{"compound": "Cu3Mn", "space_group": "Pmmm", "method": "MACE-MPA-0 (machine-learned potential)", "remark": "not the ground state", "unit cell volume [Å³]": 50.44, "number of formula units Z": 1, "volume per atom [Å³]": 12.61}
{"compound": "Y4RuCu2In", "space_group": "R-3m", "method": "r2SCAN", "unit cell volume (hexagonal axes, 24 atoms) [Å³]": 527.5, "volume per atom [Å³]": 21.98}
{"compound": "Ca3Hf3Sn2C2", "space_group": "P-4m2", "method": "PBEsol", "unit cell volume (10 atoms) [Å³]": 201.0}
{"compound": "CaAu2GeS2Se2", "space_group": "C2", "method": "r2SCAN", "unit cell volume (16 atoms) [Å³]": 409.6}